First-principles data

According to HSE06 with spin-orbit coupling where it matters, averaged at 300 K, over all directions, Cu2BeSiTeSe3 [Pc] (carriers: holes) has an avg. mh* at the HSE06 level of 0.48 m₀.